First-principles data

PaCu4Ag (F-43m, No. 216)
functional: r2SCAN shifted to the HSE06 gap
α_direct at λ = 589 nm: 63 per μm
limiting efficiency of a 0.5-micrometre-thick solar cell based on the direct absorption spectrum: 16.4 %

Sc2V2O7 (Fd-3m, No. 227)
functional: r2SCAN+U shifted to the HSE06 gap
α_direct at λ = 589 nm: 0.00 per μm
limiting efficiency of a 0.5-micrometre-thick solar cell based on the direct absorption spectrum: 6.1 %

MnRh5S8 (F-43m, No. 216)
functional: r2SCAN shifted to the HSE06 gap
α_direct at λ = 589 nm: 47 per μm
limiting efficiency of a 0.5-micrometre-thick solar cell based on the direct absorption spectrum: 26.8 %

Rb4BiPa3O12 (Im-3m)
functional: r2SCAN shifted to the HSE06 gap with spin–orbit coupling
α_direct at λ = 589 nm: 0.00 per μm
limiting efficiency of a 0.5-micrometre-thick solar cell based on the direct absorption spectrum: 5.7 %